First-principles data

With r2SCAN+rVV10 with HSE06 band edges, we obtain for the Ibam SiSe2(100)/Fd-3m Si(111) interface, lattice match 3 a valence offset (film less substrate) of -1.14 eV and a conduction offset (film less substrate) of 0.404 eV.
With r2SCAN+rVV10 with HSE06 band edges, we obtain for the I-42m NiSi3P4(100)/I-4 Cu2ZnSnS4(100) interface a valence offset (film less substrate) of 0.590 eV and a conduction offset (film less substrate) of 0.174 eV.
Calculations on the Fm-3m HoN(100)/Pmc2_1 AlInN2(010) [wurtzite (10-10)] interface with r2SCAN+rVV10 with HSE06 band edges (remark: 4f levels left out) yield a valence offset (film less substrate) of 1.23 eV and a conduction offset (film less substrate) of -0.452 eV.
Calculations on the R-3m KNdTe2(10-14)/4H SiC(10-10) interface with r2SCAN+rVV10 with HSE06 band edges (remark: 4f levels left out) yield a valence offset (film less substrate) of 1.19 eV and a conduction offset (film less substrate) of -0.36 eV.